compound & space group & case & functional & result \\
\hline
EuPS$_3$ & P2$_1$/c & - & r2SCAN & single-axis rms displacement u$_{rms}$ (Eu, 298 K) 0.116 Å; single-axis rms displacement u$_{rms}$ (P, 298 K) 0.097 Å; single-axis rms displacement u$_{rms}$ (S, 298 K) 0.115 Å \\
NaScGe2O6 & C2/c & electrons & HSE06 with spin–orbit coupling & Seebeck coefficient α for a doping density of 1e+18/cm³ at room temperature -396 μV/K; Seebeck coefficient α for a doping density of 1e+19/cm³ at room temperature -206 μV/K; Seebeck coefficient α for a doping density of 1e+20/cm³ at room temperature -66 μV/K \\